DFT results

formula  space group  theory  result
monazite-type yttrium phosphate  -  DFT (r2SCAN)  cell volume V (24 atoms) 272.2 Å³
Y2ScInN4  P4mm, #99  DFT (r2SCAN)  unit cell volume 107.7 Å³; number of formula units Z 1
TaAs  P-62m  MACE-MPA-0 (machine-learned potential)  unit cell volume 119.9 Å³; number of formula units Z 3
Hf4GePN2  P-6m2, #187  PET-MAD-S 1.6 (machine-learned potential)  unit-cell volume 119.5 Å³; number of formula units Z 1; volume per atom 14.94 Å³
tantala  Cmmm, #65  PET-MAD-S 1.6+D3(BJ) (machine-learned potential)  unit-cell volume 192.1 Å³; number of atoms in the cell 14
RuAgAuO5  Imm2, #44  MACE-MPA-0+D3(BJ) (machine-learned potential)  volume of the unit cell (16 atoms) 235.9 Å³
Fe2PtPd3Ni2  Pmmm, #47  DFT (r2SCAN)  conventional cell volume (Z = 1) 106.9 Å³
Si5C  I-4m2  DFT-PBEsol  unit cell volume (12 atoms) 196.3 Å³
Ta2NbN3  Amm2  DFT (r2SCAN)  conventional cell volume 129.6 Å³; number of atoms in the cell 12
ZnPb3Si2  Pn-3m, #224  DFT-PBEsol  unit cell volume (12 atoms) 313.1 Å³
NdTe2  P4/nmm  optPBE-vdW  conventional cell volume 190.4 Å³; number of atoms in the cell 6; volume per atom 31.73 Å³
HfSi2GeO8  Immm  DFT-PBEsol  volume of the conventional unit cell (24 atoms) 226.4 Å³
AgCu2Al  F-43m  DFT-PBE  volume of the conventional unit cell 225.4 Å³; number of formula units Z 4
La4InGa3O12  P-1, #2  r2SCAN+rVV10  conventional cell volume 246.0 Å³; number of formula units Z 1
W4TaN5  P-6m2, #187  r2SCAN-L  volume of the unit cell (Z = 1) 104.6 Å³; volume per atom 10.46 Å³
AgScSeS  R3m, #160  PET-OMAD-S (machine-learned potential)  conventional cell volume (hexagonal axes, Z = 3) 236.9 Å³; volume per atom 19.75 Å³
MgHf3P4  Pm-3m, #221  HISS  volume of the conventional unit cell (8 atoms) 143.5 Å³
FrAu2CuSe2  C2/m, #12  DFT-PBEsol  cell volume 368.7 Å³; number of atoms in the cell 12
Ga7Bi2  P-31m, #162  DFT (r2SCAN)  conventional cell volume 198.2 Å³; number of formula units Z 1
MnNi7  Im-3m, #229  DFT-PBEsol  volume of the conventional unit cell 171.4 Å³; number of formula units Z 2; volume per atom 10.71 Å³
Ga2AlN3  I-4m2  DFT (r2SCAN)  unit cell volume 133.0 Å³; number of atoms in the cell 12
TiAgGa  Amm2, #38  DFT (r2SCAN)  unit cell volume (Z = 2) 97.93 Å³
Ca2CuSi  Amm2, #38  LAK  volume of the conventional unit cell 197.1 Å³; number of atoms in the cell 8; volume per atom 24.64 Å³
Nb2CN  Imm2, #44  PET-OMAD-S (machine-learned potential)  cell volume V 87.67 Å³; number of atoms in the cell 8; volume per atom 10.96 Å³